Calculated properties

| compound | space group | case | theory | remark | result |
|---|---|---|---|---|---|
| Nb5Co | Cmmm, No. 65 | - | r²SCAN | - | V_zz at the Co nucleus 3.46 ×10²¹ V/m²; η_Q(Co) 0.41; magnitude of the Co quadrupole coupling constant 35.2 MHz; highest Co NQR frequency 7.41 MHz |
| AuAlTe2 | I-42d, No. 122 | - | HSE06+D3 | - | average volume per atom 28.6 Å^3/atom |
| YbAgSi | P-62m, No. 189 | - | r²SCAN | - | average QTAIM charge of Yb 1.45 e; average QTAIM charge of Ag -0.48 e; average QTAIM charge of Si -0.96 e |
| SrLaMnTiO6 | P2/c, No. 13 | - | r2SCAN+U | - | saturation magnetization 0.39 T; P(E_F) 100 % |
| ordered Mg0.8Hg0.2S | R3m, No. 160 | sulfur monovacancy, lattice site 3a (0 0 0.95), growth environment most favourable for its incorporation | r2SCAN with HSE06 band edges | further charges may be stable | E_f(q = +2, E_F = E_VBM) -0.24 eV; E_f(q = +1, E_F = E_VBM) 0.81 eV; E_f(q = 0, E_F = E_VBM) 0.85 eV; E_f(q = -1, E_F = E_VBM) 2.90 eV; E_f(q = -2, E_F = E_VBM) 4.83 eV |
| AgTa3O8 | Ibam | at 600 K | r²SCAN | - | phonon thermal conductivity 2.2 W/m-K; lattice thermal conductivity κ_pure of isotopically pure material 2.2 W/m-K; lattice thermal conductivity including grain-boundary scattering (100 nm grains) 2.1 W/m-K; lattice thermal diffusivity α_L 0.63 mm²/s; C_V/V 3.43 MJ/(m³ K); heat-capacity-weighted anharmonic linewidth (% of frequency) 7.2 |
| AgCu2Se2 | P-3m1, No. 164 | - | r2SCAN+rVV10 | - | V_zz at the Se nucleus -8.90 ×10²¹ V/m²; η_Q(Se) 0.01 |
| K4Y3US8 | R-3m, No. 166 | - | r2SCAN+rVV10 | - | average volume per atom 25.9 Å^3/atom |